Simulation summary

r²SCAN+U+rVV10 run on trigonal Br9 Cs3 Cu2 Np1 (P3̄m1) finished: site-resolved magnetic moment (Np) = 3.02 μB
r²SCAN+U run on orthorhombic Ag2 Fe1 O4 (Fddd) finished: site-resolved magnetic moment (Ag) = -0.15 μB, site-resolved magnetic moment (Fe) = 3.61 μB, site-resolved magnetic moment (O) = 0.04 μB
r²SCAN run on rhombohedral Co4 Hf3 Mg1 (R3̄m) finished: site-resolved magnetic moment (Mg) = -0.07 μB
r²SCAN run on SrAg2InF8 (P-1) finished: site-resolved magnetic moment (Ag) = 0.33 μB
r²SCAN run on orthorhombic Co1 Fe1 Ge2 Mg2 (Ibam) finished: site-resolved magnetic moment (Fe) = 2.50 μB, site-resolved magnetic moment (Co) = -1.49 μB, site-resolved magnetic moment (Ge) = -0.03 μB
r²SCAN run on cubic F6 Li1 Np1 (Fm3̄m) finished: site-resolved magnetic moment (Np) = 1.77 μB
r²SCAN run on tetragonal Eu2 F10 Sn1 Sr2 (I4/mmm) finished: site-resolved magnetic moment (Eu) = 6.74 μB
r²SCAN run on monoclinic Cr1 Cu1 Rb1 S1 Se1 Te1 (P2₁/m) finished: site-resolved magnetic moment (Cu) = -0.08 μB, site-resolved magnetic moment (Cr) = 2.76 μB, site-resolved magnetic moment (Te) = -0.08 μB, site-resolved magnetic moment (Se) = -0.09 μB, site-resolved magnetic moment (S) = -0.12 μB
r²SCAN+U run on trigonal F6 Mg1 Sr1 V1 (P3̄1c) finished: site-resolved magnetic moment (V) = 2.28 μB
r²SCAN+U run on monoclinic F6 Fr1 W1 (C2/c) finished: site-resolved magnetic moment (W) = 0.44 μB
r²SCAN run on orthorhombic Mn2 Ni3 Pt3 (Pmmm) finished: site-resolved magnetic moment (Mn) = 3.82 μB
r²SCAN run on orthorhombic In1 Sc14 Zr1 (Amm2) finished: site-resolved magnetic moment (Zr) = 0.15 μB
r²SCAN run on tetragonal Cr1 Fe3 Rh12 (P4/mmm) finished: site-resolved magnetic moment (Cr) = -2.60 μB
r²SCAN+U run on rhombohedral K4 Np1 O8 Pu3 (R3̄m) finished: site-resolved magnetic moment (Np) = 3.37 μB
r²SCAN+U+rVV10 run on rhombohedral Cu1 Mn3 O8 (R3̄m) finished: site-resolved magnetic moment (Cu) = -0.54 μB, site-resolved magnetic moment (Mn) = 2.67 μB
r²SCAN+U run on monoclinic Ce1 Cl6 K1 Tl2 (P2₁/c) finished: site-resolved magnetic moment (Ce) = 0.99 μB